{"compound": "YCuTe₂", "space_group": "P2/m", "method": "r²SCAN+rVV10", "volume [Å³ per atom]": 27.5}
{"compound": "Sr3MoO6", "space_group": "R-3", "method": "r²SCAN", "rms displacement at 298 K (Sr, c) [Å]": 0.090, "rms displacement at 298 K (Sr, perpendicular to c) [Å]": 0.082, "rms displacement at 298 K (Mo, c) [Å]": 0.072, "rms displacement at 298 K (Mo, perpendicular to c) [Å]": 0.070, "rms displacement at 298 K (O, c) [Å]": 0.096, "rms displacement at 298 K (O, perpendicular to c) [Å]": 0.090}
{"compound": "ThCr2Si2-type BaZn₂As₂", "system": "p-type conduction", "method": "HSE06 with spin–orbit coupling", "highest power factor over relaxation time (with a coefficient of at least 100 microvolt per K, 300 K) [×10¹⁰ W/(m K² s)]": 2.8, "highest power factor over relaxation time (with a coefficient of at least 100 microvolt per K, 600 K) [×10¹⁰ W/(m K² s)]": 9.2}
{"compound": "Y₂InP", "space_group": "R3̄m", "method": "r²SCAN+rVV10", "unscreened plasma energy of free electrons [eV]": 3.95, "least unscreened plasma energy over polarisations [eV]": 3.20, "lowest plasmon [eV]": 14.04, "sunlight absorbed by an opaque piece [%]": 54, "daylight through a 10 nm film [%]": 34, "width of hyperbolic range [eV]": 0.00}
{"compound": "Ta₃C₂", "space_group": "P3̄m1", "method": "r²SCAN", "absorption of a small sphere in water (400 to 700 nm) [μm²/μm³]": 12, "absorption of a small sphere in water (700 to 1350 nm) [μm²/μm³]": 5.0}
{"compound": "cubic RbH(100)/cubic Si(110) heterostructure, fit 2", "method": "r²SCAN+rVV10 with HSE06 band edges", "valence offset (film less substrate) [eV]": 0.00128, "conduction offset (film less substrate) [eV]": 2.79}
{"compound": "Ca₂Ag₅Zn₂", "space_group": "P4/mmm", "method": "r²SCAN", "volume [Å³ per atom]": 20.1}
{"compound": "AuAg₂In₂", "space_group": "I4mm", "method": "PET-OMat-S (machine-learned potential)", "lowest optical phonon at the zone centre (negative if imaginary) [cm⁻¹]": 50.81}